DFT-LDA predicts that CdI2-type SiS2 (space group P-3m1) has a unit cell volume (Z = 1) of 52.17 Å³ and a volume per atom of 17.39 Å³. DFT (PBE) gives cubic CaF2 a unit cell volume of 168.2 Å³ and a number of formula units Z of 4. DFT (PBEsol) predicts that BaCrSb2 (space group #139) has a unit cell volume of 456.1 Å³ and a number of formula units Z of 4. r2SCAN meta-GGA gives Mn7(PO4)6 (space group #2) a unit cell volume of 425.9 Å³ and a number of formula units Z of 1. vdW-DF3-opt2 predicts that portlandite Ca(OH)2 has a unit cell volume (5 atoms) of 53.00 Å³. r²SCAN+rVV10 gives Tb5ThAs6 (space group #12) a unit cell volume (24 atoms) of 599.0 Å³. PET-MAD-S 1.6 (machine-learned potential) predicts that ordered Ge0.125Si0.875 (space group #156) has a unit cell volume (8 atoms) of 163.9 Å³. DFT (PBE) predicts that CsCu2I3 (space group #63) (remark: it relaxed far from the starting structure) has a unit cell volume of 929.0 Å³, a number of formula units Z of 4 and a volume per atom of 38.71 Å³.